DFT results

crystal; symmetry; theory; volume of the unit cell (Z = 2) [Å³]
orthorhombic Hf5C4O; Immm, no. 71; r2SCAN+D3(BJ)-ATM; 246.2